Calculated properties

rhombohedral CdMgO2 [R-3m, #166], n-type conduction
functional: r2SCAN+SOC
thermopower S with 1e+18 carriers/cm³ at 600 K: -410 uV/K
thermopower S with 1e+19 carriers/cm³ at 600 K: -219 uV/K
thermopower S with 1e+20 carriers/cm³ at 600 K: -74 uV/K

rhombohedral potassium metathioborate (KBS2) [R-3c, #167], n-type conduction
functional: HSE06+SOC
thermopower S with 1e+18 carriers/cm³ at 600 K: -758 uV/K
thermopower S with 1e+19 carriers/cm³ at 600 K: -559 uV/K
thermopower S with 1e+20 carriers/cm³ at 600 K: -360 uV/K
thermopower S with 1e+21 carriers/cm³ at 600 K: -156 uV/K

half-Heusler PbAuDy, p-type carriers
functional: r2SCAN+SOC
remark: The undoped crystal's own electrons and holes change the coefficient by 10 μV/K or more up to 10²⁰ per cm³ at 300 K, up to 10²⁰ at 600 K and up to 10²⁰ at 900 K, and the second set's often at heavier doping and lower temperature too. Those values, of which some even have their sign reversed, hang on the overlap, and on giving electrons and holes the same relaxation time. r2SCAN can close a real gap. In the DFT code and without spin-orbit coupling, HSE06 gives these bands no gap
thermopower S with 1e+18 carriers/cm³ at 600 K: -50 uV/K
thermopower S with 1e+19 carriers/cm³ at 600 K: -46 uV/K
thermopower S with 1e+20 carriers/cm³ at 600 K: 0 uV/K
thermopower S with 1e+21 carriers/cm³ at 600 K: 45 uV/K

orthorhombic AgNa3O2 [Ibam, #72], p-type carriers
functional: r2SCAN+SOC
thermopower S with 1e+18 carriers/cm³ at 600 K: 635 uV/K
thermopower S with 1e+19 carriers/cm³ at 600 K: 437 uV/K
thermopower S with 1e+20 carriers/cm³ at 600 K: 249 uV/K
thermopower S with 1e+21 carriers/cm³ at 600 K: 104 uV/K

hexagonal Ga2CaAs2 [P63/mmc, #194], p-type carriers
functional: HSE06+SOC
thermopower S with 1e+18 carriers/cm³ at 600 K: 355 uV/K
thermopower S with 1e+19 carriers/cm³ at 600 K: 189 uV/K
thermopower S with 1e+20 carriers/cm³ at 600 K: 66 uV/K

orthorhombic cobalt diantimonide (CoSb2) [Pnnm, #58], p-type carriers
functional: HSE06+SOC
thermopower S with 1e+18 carriers/cm³ at 600 K: 0 uV/K
thermopower S with 1e+19 carriers/cm³ at 600 K: 0 uV/K
thermopower S with 1e+20 carriers/cm³ at 600 K: 0 uV/K
thermopower S with 1e+21 carriers/cm³ at 600 K: 1 uV/K

Bi2Sn2Te5 [P-3m1], holes
functional: r2SCAN+SOC
remark: The undoped crystal's own electrons and holes change the coefficient by 10 μV/K or more up to 10¹⁹ per cm³ at 300 K, up to 10²⁰ at 600 K and up to 10²⁰ at 900 K, and the second set's often at heavier doping and lower temperature too. Those values hang on the overlap, and on giving electrons and holes the same relaxation time. r2SCAN can close a real gap. HSE06 gives these bands no gap
thermopower S with 1e+18 carriers/cm³ at 600 K: 116 uV/K
thermopower S with 1e+19 carriers/cm³ at 600 K: 126 uV/K
thermopower S with 1e+20 carriers/cm³ at 600 K: 165 uV/K
thermopower S with 1e+21 carriers/cm³ at 600 K: 73 uV/K

La2O(CN2)2 [C2/c], electrons
functional: HSE06+SOC
thermopower S with 1e+18 carriers/cm³ at 600 K: -683 uV/K
thermopower S with 1e+19 carriers/cm³ at 600 K: -485 uV/K
thermopower S with 1e+20 carriers/cm³ at 600 K: -291 uV/K
thermopower S with 1e+21 carriers/cm³ at 600 K: -119 uV/K

LiCaMgSiN3 [C2/m], holes
functional: HSE06+SOC
thermopower S with 1e+18 carriers/cm³ at 600 K: 644 uV/K
thermopower S with 1e+19 carriers/cm³ at 600 K: 446 uV/K
thermopower S with 1e+20 carriers/cm³ at 600 K: 254 uV/K
thermopower S with 1e+21 carriers/cm³ at 600 K: 103 uV/K

BaBiBS4 [C2/m], electrons
functional: HSE06+SOC
thermopower S with 1e+18 carriers/cm³ at 600 K: -702 uV/K
thermopower S with 1e+19 carriers/cm³ at 600 K: -503 uV/K
thermopower S with 1e+20 carriers/cm³ at 600 K: -305 uV/K
thermopower S with 1e+21 carriers/cm³ at 600 K: -116 uV/K

orthorhombic strontium pyrophosphate (Sr2P2O7) [Pnma, #62], p-type carriers
functional: r2SCAN+SOC
thermopower S with 1e+18 carriers/cm³ at 600 K: 724 uV/K
thermopower S with 1e+19 carriers/cm³ at 600 K: 525 uV/K
thermopower S with 1e+20 carriers/cm³ at 600 K: 327 uV/K
thermopower S with 1e+21 carriers/cm³ at 600 K: 134 uV/K

zinc-blende mercury telluride, n-type conduction
functional: HSE06+SOC
thermopower S with 1e+18 carriers/cm³ at 600 K: -66 uV/K
thermopower S with 1e+19 carriers/cm³ at 600 K: -82 uV/K